We ran LDA on ordered Hf$_{0.5}$Zr$_{0.5}$O$_{2}$ [#115] and found that its conventional cell volume (6 atoms) is 64.35 Å³.

When ordered Mg$_{0.75}$Hg$_{0.25}$Te [#215] is calculated with HSEsol, the conventional cell volume (8 atoms) is 266.2 Å³.

We ran HSE06 on CsCaSbBr$_{6}$ [#149] and found that its conventional cell volume (9 atoms) is 389.4 Å³.

When GaAl$_{3}$AsSb$_{3}$ [#156] is calculated with MACE-MPA-0 (machine-learned potential), the conventional cell volume is 227.7 Å³, the number of atoms in the cell is 8 and the volume per atom is 28.46 Å³.

We ran r²SCAN on Ruddlesden–Popper NaNdTiO$_{4}$ [#113] and found that its conventional cell volume (28 atoms) is 361.5 Å³.

We ran PBEsol on Nb2Ru3Co3 [P-4m2] and found that its conventional cell volume (8 atoms) is 103.7 Å³.

When FeAlF$_{5}$ [#71] is calculated with r²SCAN, the conventional cell volume is 164.2 Å³ and the number of atoms in the cell is 14.

When TaNi$_{6}$Si$_{4}$ [#187] is calculated with vdW-DF3-opt2, the conventional cell volume (11 atoms) is 130.4 Å³ and the volume per atom is 11.86 Å³.

We ran r²SCAN+D3(BJ) on NbW$_{3}$S$_{4}$Se$_{4}$ [#187] and found that its conventional cell volume is 233.7 Å³ and its number of atoms in the cell is 12.

When Ga$_{2}$ReN$_{3}$ [#8] is calculated with r²SCAN, the conventional cell volume is 1783 Å³ and the number of formula units Z is 26.

We ran rVV10 on NbSn$_{2}$Se$_{5}$S [#8] and found that its conventional cell volume (Z = 2) is 470.8 Å³.

When B2 SiRu is calculated with PBEsol, the conventional cell volume (Z = 1) is 24.63 Å³.

When Te$_{3}$P$_{4}$ [#166] is calculated with rev-vdW-DF2, the conventional cell volume (hexagonal axes, 42 atoms) is 951.0 Å³.

We ran HSEsol on ZrAgIn [#216] and found that its conventional cell volume (12 atoms) is 262.6 Å³.

When ordered Sr$_{0.5}$Ca$_{0.5}$Au [#225] is calculated with r²SCAN+SOC, the conventional cell volume is 406.1 Å³ and the number of atoms in the cell is 16.

When InGaO$_{3}$ [#161] is calculated with PBE, the conventional cell volume (hexagonal axes, 30 atoms) is 344.2 Å³.